| crystal | space group | system | theory | peak τ-scaled power factor σS²/τ at room temperature [×10¹⁰ W/(m K² s)] | peak τ-scaled power factor σS²/τ at 600 K [×10¹⁰ W/(m K² s)] | peak τ-scaled power factor σS²/τ at 900 K [×10¹⁰ W/(m K² s)] |
|---|---|---|---|---|---|---|
| Na2CdCl4 | Pbam, No. 55 | p-type transport | r2SCAN + SOC | 21 | 27 | 29 |